We ran rVV10 on MgAt2 (P42/nmc) and found that its electron band mass is 0.17 m0.
We ran r2SCAN meta-GGA on Cs2ZnI3Cl (Immm) and found that its electron band mass is 0.50 m0.
When SrInAsO (P63mc) is calculated with r2SCAN meta-GGA, the electron band mass is 0.15 m0.
We ran r²SCAN+rVV10 on C₈H₁₆N₂O₂ (P2₁/c, no. 14) and found that its electron band mass is 7.30 m0.